DFT results

Ca4SrO5 in C2/m
functional: r²SCAN
lowest optical phonon frequency at Γ (imaginary shown as negative): 132.0 cm⁻¹
average ε_∞: 3.528
polarization-averaged long-wavelength refractive index: 1.878

CaCu2SiS4 in I-42m
functional: PET-OMAD-S (machine-learned potential)
lowest optical phonon frequency at Γ (imaginary shown as negative): 64.69 cm⁻¹